Simulation summary

Crystal & Space group & Method & Result \\
\hline
YSc$_{2}$B$_{3}$N$_{6}$ & C2, no. 5 & DFT-PBEsol & unit cell volume (24 atoms) 305.7 Å³ \\
In$_{3}$AlNP$_{3}$ & Cm, no. 8 & PET-OMAD-S (machine-learned potential) & unit-cell volume (Z = 2) 344.5 Å³ \\
Cu$_{6}$Cd$_{6}$Al$_{5}$GeS$_{18}$ & P1, no. 1 & r²SCANh & volume of the unit cell (Z = 2) 1485 Å³ \\
CaIrO2S & P4/mmm & DFT-PBE & unit cell volume (5 atoms) 78.02 Å³ \\
LaPd$_{2}$P$_{2}$ & I4/mmm, no. 139 & AM05 & volume of the unit cell (Z = 2) 171.8 Å³ \\
Ca$_{16}$Bi$_{12}$Sc$_{15}$NbS$_{20}$ & R3m, no. 160 & r²SCAN+rVV10 & cell volume V (hexagonal axes) 4508 Å³; number of formula units Z 3 \\
YHf$_{4}$Fe$_{5}$ & P4/mmm, no. 123 & PET-OMat-S (machine-learned potential) & volume of the unit cell (Z = 1) 159.2 Å³; volume per atom 15.92 Å³ \\
HfZr2TiN4 & Pmm2 & DFT-r2SCAN & unit cell volume 90.93 Å³; number of formula units Z 1; volume per atom 11.37 Å³ \\
Ca3Ag2Ga & P4/mmm & DFT-r2SCAN & conventional cell volume (Z = 1) 148.7 Å³; volume per atom 24.79 Å³ \\
NiTiMoO$_{6}$ & Pbcn, no. 60 & DFT-r2SCAN & unit-cell volume 375.1 Å³; number of formula units Z 4 \\
In4BN2As3 & R3m & PET-OMAD-S (machine-learned potential) & volume of the conventional unit cell (hexagonal axes) 594.2 Å³; number of atoms in the cell 30 \\
KHO & Cmc21 & r²SCAN+D3(BJ)+SOC & unit-cell volume (Z = 4) 158.9 Å³ \\